Computed values

Cs2Sb2STe2Se (space group P1, No. 1), in the Rb2Sb2STe2Se lattice
functional: PBEsol
lowest optical-branch frequency at the BZ center (negative for an imaginary mode): 17.26 1/cm